First-principles data

Within HSE06 + spin-orbit coupling, orthorhombic SrCaSn (space group Pnma) is found to have an undoped electrical conductivity over relaxation time along the c axis at 300 K of 2.7e-06 ×10¹⁸ per Ω m s, an undoped electrical conductivity over relaxation time along the c axis at 600 K of 0.0044 ×10¹⁸ per Ω m s and an undoped electrical conductivity over relaxation time along the c axis at 900 K of 0.076 ×10¹⁸ per Ω m s. hexagonal BaCuAs (space group P63/mmc) was studied in r2SCAN + spin-orbit coupling (remark: The undoped crystal's own electrons and holes change the coefficient by 10 μV/K or more up to 10²⁰ per cm³ at 300 K, up to 10²⁰ at 600 K and up to 10²⁰ at 900 K, and the second set's often at heavier doping and lower temperature too. Those values, of which some even have their sign reversed, hang on the overlap, and on giving electrons and holes the same relaxation time. r2SCAN can close a real gap. HSE06 gives these bands a gap of 0.10 eV), where its undoped electrical conductivity over relaxation time at 300 K equals 15 ×10¹⁸ per Ω m s, its undoped electrical conductivity over relaxation time at 600 K equals 18 ×10¹⁸ per Ω m s and its undoped electrical conductivity over relaxation time at 900 K equals 22 ×10¹⁸ per Ω m s. Within HSE06 + spin-orbit coupling, monoclinic PdSnSe4 (space group C2/m) is found to have an undoped electrical conductivity over relaxation time along the best-conducting direction at 300 K of 0.0081 ×10¹⁸ per Ω m s, an undoped electrical conductivity over relaxation time along the best-conducting direction at 600 K of 0.50 ×10¹⁸ per Ω m s, an undoped electrical conductivity over relaxation time along the best-conducting direction at 900 K of 2.4 ×10¹⁸ per Ω m s, a σ/τ (no doping, second principal direction, T = 300 K) of 0.0041 ×10¹⁸ per Ω m s, a σ/τ (no doping, second principal direction, T = 600 K) of 0.29 ×10¹⁸ per Ω m s and a σ/τ (no doping, second principal direction, T = 900 K) of 1.5 ×10¹⁸ per Ω m s. monoclinic MgSb4Se7 (space group C2/m) was studied in r2SCAN + spin-orbit coupling (remark: The undoped crystal's own electrons and holes change the coefficient by 10 μV/K or more up to 10¹⁸ per cm³ at 600 K and up to 10¹⁹ at 900 K, and the second set's often at heavier doping and lower temperature too. Those values, of which some even have their sign reversed, hang on the gap, and on giving electrons and holes the same relaxation time. r2SCAN usually makes a gap too narrow. HSE06 gives these bands a gap of 0.57 eV), where its smallest eigenvalue of the σ/τ tensor at zero doping and 300 K equals 0.00011 ×10¹⁸ per Ω m s, its smallest eigenvalue of the σ/τ tensor at zero doping and 600 K equals 0.023 ×10¹⁸ per Ω m s and its smallest eigenvalue of the σ/τ tensor at zero doping and 900 K equals 0.15 ×10¹⁸ per Ω m s. tetragonal AgIn2SbTe2 (space group I-4m2) was studied in HSE06 + spin-orbit coupling, where its undoped electrical conductivity over relaxation time at 600 K equals 0.13 ×10¹⁸ per Ω m s and its undoped electrical conductivity over relaxation time at 900 K equals 0.56 ×10¹⁸ per Ω m s. MgHg3Se4 (space group I-42m) was studied in r2SCAN + spin-orbit coupling (remark: The undoped crystal's own electrons and holes change the coefficient by 10 μV/K or more up to 10¹⁹ per cm³ at 600 K and up to 10²⁰ at 900 K, and the second set's often at heavier doping and lower temperature too. Those values, of which some even have their sign reversed, hang on the gap, and on giving electrons and holes the same relaxation time. r2SCAN usually makes a gap too narrow. HSE06 gives these bands a gap of 0.69 eV), where its conductivity-to-relaxation-time ratio (undoped, a direction, 300 K) equals 0.013 ×10¹⁸ per Ω m s, its conductivity-to-relaxation-time ratio (undoped, a direction, 600 K) equals 0.32 ×10¹⁸ per Ω m s, its conductivity-to-relaxation-time ratio (undoped, a direction, 900 K) equals 1.1 ×10¹⁸ per Ω m s, its undoped electrical conductivity over relaxation time along the c axis at 300 K equals 0.012 ×10¹⁸ per Ω m s, its undoped electrical conductivity over relaxation time along the c axis at 600 K equals 0.30 ×10¹⁸ per Ω m s and its undoped electrical conductivity over relaxation time along the c axis at 900 K equals 1.0 ×10¹⁸ per Ω m s. Within r2SCAN + spin-orbit coupling, hexagonal BaTiSe3 (remark: The undoped crystal's own electrons and holes change the coefficient by 10 μV/K or more up to 10²¹ per cm³ at 300 K, up to 10²¹ at 600 K and up to 10²¹ at 900 K, and the second set's often at heavier doping and lower temperature too. Those values, of which some even have their sign reversed, hang on the overlap, and on giving electrons and holes the same relaxation time. r2SCAN can close a real gap. HSE06 gives these bands no gap) is found to have an undoped electrical conductivity over relaxation time at 300 K of 32 ×10¹⁸ per Ω m s, an undoped electrical conductivity over relaxation time at 600 K of 37 ×10¹⁸ per Ω m s and an undoped electrical conductivity over relaxation time at 900 K of 44 ×10¹⁸ per Ω m s. orthorhombic Ca2AgSi3 (space group Fmmm) was studied in r2SCAN + spin-orbit coupling (remark: The undoped crystal's own electrons and holes change the coefficient by 10 μV/K or more up to 10²¹ per cm³ at 300 K, up to 10²¹ at 600 K and up to 10²¹ at 900 K, and the second set's often at heavier doping and lower temperature too. Those values, of which some even have their sign reversed, hang on the overlap, and on giving electrons and holes the same relaxation time. r2SCAN can close a real gap. HSE06 gives these bands no gap), where its conductivity-to-relaxation-time ratio (undoped, a direction, 300 K) equals 110 ×10¹⁸ per Ω m s, its conductivity-to-relaxation-time ratio (undoped, a direction, 600 K) equals 110 ×10¹⁸ per Ω m s, its conductivity-to-relaxation-time ratio (undoped, a direction, 900 K) equals 120 ×10¹⁸ per Ω m s, its undoped conductivity σ along lattice vector b divided by scattering time τ at 300 K equals 53 ×10¹⁸ per Ω m s, its undoped conductivity σ along lattice vector b divided by scattering time τ at 600 K equals 53 ×10¹⁸ per Ω m s and its undoped conductivity σ along lattice vector b divided by scattering time τ at 900 K equals 54 ×10¹⁸ per Ω m s. Within r2SCAN + spin-orbit coupling, monoclinic HgCd2Se3 (space group Cc) (remark: The undoped crystal's own electrons and holes change the coefficient by 10 μV/K or more up to 10¹⁸ per cm³ at 600 K and up to 10¹⁹ at 900 K, and the second set's often at heavier doping and lower temperature too. Those values, of which some even have their sign reversed, hang on the gap, and on giving electrons and holes the same relaxation time. r2SCAN usually makes a gap too narrow. HSE06 gives these bands a gap of 0.81 eV) is found to have an undoped electrical conductivity over relaxation time along the best-conducting direction at 300 K of 0.0010 ×10¹⁸ per Ω m s, an undoped electrical conductivity over relaxation time along the best-conducting direction at 600 K of 0.10 ×10¹⁸ per Ω m s, an undoped electrical conductivity over relaxation time along the best-conducting direction at 900 K of 0.54 ×10¹⁸ per Ω m s, a σ/τ (no doping, second principal direction, T = 300 K) of 0.0010 ×10¹⁸ per Ω m s, a σ/τ (no doping, second principal direction, T = 600 K) of 0.098 ×10¹⁸ per Ω m s and a σ/τ (no doping, second principal direction, T = 900 K) of 0.53 ×10¹⁸ per Ω m s. 2H-BaNiO3 (space group P63/mmc) was studied in r2SCAN+U + spin-orbit coupling, where its undoped electrical conductivity over relaxation time at 900 K equals 0.00012 ×10¹⁸ per Ω m s. Within r2SCAN + spin-orbit coupling, LaCoC2 (space group Cc) (remark: The undoped crystal's own electrons and holes change the coefficient by 10 μV/K or more up to 10²⁰ per cm³ at 300 K, up to 10²¹ at 600 K and up to 10²¹ at 900 K, and the second set's often at heavier doping and lower temperature too. Those values, of which some even have their sign reversed, hang on the gap, and on giving electrons and holes the same relaxation time. r2SCAN usually makes a gap too narrow. HSE06 gives these bands a gap of 0.31 eV) is found to have an undoped electrical conductivity over relaxation time at 300 K of 3.6 ×10¹⁸ per Ω m s, an undoped electrical conductivity over relaxation time at 600 K of 10 ×10¹⁸ per Ω m s and an undoped electrical conductivity over relaxation time at 900 K of 17 ×10¹⁸ per Ω m s. Within r2SCAN + spin-orbit coupling, bowieite (Rh2S3) (remark: The undoped crystal's own electrons and holes change the coefficient by 10 μV/K or more up to 10¹⁹ per cm³ at 600 K and up to 10²⁰ at 900 K, and the second set's often at heavier doping and lower temperature too. Those values hang on the gap, and on giving electrons and holes the same relaxation time. r2SCAN usually makes a gap too narrow) is found to have a conductivity-to-relaxation-time ratio (undoped, a direction, 300 K) of 0.00031 ×10¹⁸ per Ω m s, a conductivity-to-relaxation-time ratio (undoped, a direction, 600 K) of 0.058 ×10¹⁸ per Ω m s, a conductivity-to-relaxation-time ratio (undoped, a direction, 900 K) of 0.47 ×10¹⁸ per Ω m s, an undoped conductivity σ along lattice vector b divided by scattering time τ at 300 K of 0.00023 ×10¹⁸ per Ω m s, an undoped conductivity σ along lattice vector b divided by scattering time τ at 600 K of 0.057 ×10¹⁸ per Ω m s and an undoped conductivity σ along lattice vector b divided by scattering time τ at 900 K of 0.52 ×10¹⁸ per Ω m s. monoclinic Bi3InSn2Se8 (space group C2/m) was studied in HSE06 + spin-orbit coupling, where its undoped electrical conductivity over relaxation time along the best-conducting direction at 300 K equals 0.61 ×10¹⁸ per Ω m s, its undoped electrical conductivity over relaxation time along the best-conducting direction at 600 K equals 3.8 ×10¹⁸ per Ω m s, its undoped electrical conductivity over relaxation time along the best-conducting direction at 900 K equals 8.4 ×10¹⁸ per Ω m s, its σ/τ (no doping, second principal direction, T = 300 K) equals 0.35 ×10¹⁸ per Ω m s, its σ/τ (no doping, second principal direction, T = 600 K) equals 2.1 ×10¹⁸ per Ω m s and its σ/τ (no doping, second principal direction, T = 900 K) equals 4.4 ×10¹⁸ per Ω m s. Within r2SCAN + spin-orbit coupling, rhombohedral Bi2Ge3Te6 (space group R3m) (remark: The undoped crystal's own electrons and holes change the coefficient by 10 μV/K or more up to 10²⁰ per cm³ at 300 K, up to 10²⁰ at 600 K and up to 10²⁰ at 900 K, and the second set's often at heavier doping and lower temperature too. Those values, of which some even have their sign reversed, hang on the overlap, and on giving electrons and holes the same relaxation time. r2SCAN can close a real gap. HSE06 gives these bands no gap) is found to have an undoped electrical conductivity over relaxation time at 300 K of 11 ×10¹⁸ per Ω m s, an undoped electrical conductivity over relaxation time at 600 K of 17 ×10¹⁸ per Ω m s and an undoped electrical conductivity over relaxation time at 900 K of 22 ×10¹⁸ per Ω m s. Within HSE06 + spin-orbit coupling, monoclinic ordered Hf0.5Ti0.5S2 (space group P2/m) is found to have an undoped electrical conductivity over relaxation time at 600 K of 0.00035 ×10¹⁸ per Ω m s and an undoped electrical conductivity over relaxation time at 900 K of 0.023 ×10¹⁸ per Ω m s. Within HSE06 + spin-orbit coupling, wurtz-stannite AgCd2GaSe4 (space group Pmn21) is found to have an undoped electrical conductivity over relaxation time at 900 K of 0.00052 ×10¹⁸ per Ω m s.